Computed values

With r2SCAN+rVV10, we obtain for monolayer MoSe2 supported on Ta2Se a Wad (unrelaxed) of 0.360 J m⁻², an interfacial spacing of 3.332 angstrom, a contact work function of 3.764 eV and a vacuum level (VL) shift due to the added sheet of 0.333 eV. Calculations on monolayer GeSe on Ir(111) with r2SCAN+rVV10 yield a Wad (unrelaxed) of 1.88 J m⁻², an interfacial spacing of 2.43 angstrom, a contact work function of 5.63 eV and a vacuum level (VL) shift due to the added sheet of -1.25 eV. With r2SCAN+rVV10, we obtain for monolayer WSSe (Se side down) supported on Bi (0001) a Wad (unrelaxed) of 0.269 J m⁻², an interfacial spacing of 3.511 angstrom, a contact work function of 3.906 eV and a vacuum level (VL) shift due to the added sheet of 0.655 eV. Calculations on monolayer MoSe2 on Fe(110) with r2SCAN+rVV10 yield a Wad (unrelaxed) of 1.397 J m⁻², an interfacial spacing of 2.298 angstrom, a contact work function of 4.906 eV and a vacuum level (VL) shift due to the added sheet of -0.365 eV.